Crystal; Symmetry; Functional; Number of 3d electrons per copper atom in filled states; EF-referenced center of mass of the occupied Cu 3d partial DOS [eV]; Number of 3d electrons per manganese atom in filled states; EF-referenced center of mass of the occupied Mn 3d partial DOS [eV]; Number of 4d electrons per ruthenium atom in filled states; EF-referenced center of mass of the occupied Ru 4d partial DOS [eV]
CaCu₃Mn₃RuO₁₂; R3̄; r2SCAN+U; 9.2; -4.34; 4.8; -4.96; 5.7; -4.99